DFT results

* Y4Zn2In5 (#10): r2SCAN absorption of a small sphere in water (400 to 700 nm) 16 μm²/μm³, absorption of a small sphere in water (700 to 1350 nm) 6.6 μm²/μm³
* TaPt6Cu5 (Cmmm): r2SCAN absorption of a small sphere in water (400 to 700 nm) 12 μm²/μm³, absorption of a small sphere in water (700 to 1350 nm) 4.5 μm²/μm³
* CaPd3Au2 (#191): r2SCAN absorption of a small sphere in water (400 to 700 nm) 19 μm²/μm³, absorption of a small sphere in water (700 to 1350 nm) 4.7 μm²/μm³
* TmCuPb (#186): r2SCAN absorption of a small sphere in water (400 to 700 nm) 12 μm²/μm³, absorption of a small sphere in water (700 to 1350 nm) 2.6 μm²/μm³
* AgAuBi (P4/nmm): r2SCAN absorption of a small sphere in water (400 to 700 nm) 16 μm²/μm³, absorption of a small sphere in water (700 to 1350 nm) 2.3 μm²/μm³
* Zr2Co2Au (#127): r2SCAN absorption of a small sphere in water (400 to 700 nm) 12 μm²/μm³, absorption of a small sphere in water (700 to 1350 nm) 4.4 μm²/μm³
* Sc2IrPd3Ge4 (P-4m2): r2SCAN absorption of a small sphere in water (400 to 700 nm) 17 μm²/μm³, absorption of a small sphere in water (700 to 1350 nm) 5.0 μm²/μm³
* Sc2RuSnC (#123): r2SCAN absorption of a small sphere in water (400 to 700 nm) 16 μm²/μm³, absorption of a small sphere in water (700 to 1350 nm) 7.2 μm²/μm³